Calculated properties

According to r2SCAN+rVV10, the TiAl (101) [P4/mmm]/SrPd2 (111) [Fd-3m] interface has an ideal work of separation of 2.37 J m⁻², a shortest nearest-neighbor distance across the interface of 2.56 Å and a CPD of 1.53 eV.